[PBEsol] beta-TeO3: volume of the unit cell (hexagonal axes) = 280.5 Å³, number of atoms in the cell = 24
[PBEsol] ThCr2Si2-type NdCo2P2: conventional cell volume (Z = 2) = 139.6 Å³
[r2SCAN] Pb7GaTi8O24 (#99): cell volume (40 atoms) = 532.0 Å³
[GFN1-xTB (tight binding)] Ga3AlAs4 (P3m1): cell volume (8 atoms) = 187.4 Å³
[r2SCAN] NbCoB3 (#63): volume of the conventional unit cell (Z = 4) = 173.0 Å³, volume per atom = 8.650 Å³
[PBE] Zr2OsPtSb2 (#122): cell volume = 521.8 Å³, number of atoms in the cell = 24, volume per atom = 21.74 Å³
[r2SCAN] Sr3RhSn3 (#12): unit cell volume (Z = 4) = 850.6 Å³, volume per atom = 30.38 Å³
[r2SCAN] BaAg3Cd2 (P6/mmm): unit-cell volume (Z = 1) = 145.0 Å³
[r2SCAN] Hg3CdIn2O4(BO3)2 (#55): cell volume V = 465.8 Å³, number of formula units Z = 2, volume per atom = 12.94 Å³
[r²SCAN+rVV10] SrAs2O6 (#193): cell volume (18 atoms) = 221.9 Å³
[r²SCAN+D3(BJ)-ATM] CdHgSTe (#160): unit-cell volume (hexagonal axes) = 717.3 Å³, number of formula units Z = 6
[r2SCAN] AlH3 (#63): unit cell volume = 468.5 Å³, number of atoms in the cell = 48, volume per atom = 9.760 Å³
[MACE-MPA-0 (machine-learned potential)] CsCl-type ScRu: cell volume = 33.29 Å³, number of formula units Z = 1, volume per atom = 16.64 Å³
[SCAN] LaNi2P2 (I4/mmm) (remark: doubtful: it relaxed to a cell whose proportions differ from the given one's by over 8%): conventional cell volume = 158.2 Å³, number of formula units Z = 2
[MACE-MPA-0+D3(BJ) (machine-learned potential)] NaScSe2 (#160): volume of the unit cell (hexagonal axes, 12 atoms) = 272.4 Å³
[r2SCAN] Ba3CaAu4 (P4/mmm): conventional cell volume = 236.3 Å³, number of formula units Z = 1